Simulation summary

compound & symmetry & functional & E_form [eV/atom] & expt. \\
\hline
La2B4O9 & P-1 & r2SCAN & -3.10 & - \\
Li7PuO6 & R3 & r2SCAN & -2.30 & - \\
Pb2In3Cl7 & Cmc21 & r2SCAN & -1.15 & - \\
TiTa7 & R-3m & PBEsol & 0.02 & - \\
Mn3H2 & Cmcm & r2SCAN & -0.06 & - \\
wurtzite GaN & P63mc & MACE-MPA-0 (a learned potential that was trained on PBE), at its own relaxed structure and not DFT's & -0.48 & formation enthalpy = -37.7 kcal/mol (standard heat of formation extracted from N2 equilibrium pressure curve, equilibrium N2 pressure) \\
HfZrNi4B4 & Cmmm & r2SCAN & -0.67 & - \\
fergusonite YNbO4 & C2/c & r2SCAN & -3.46 & - \\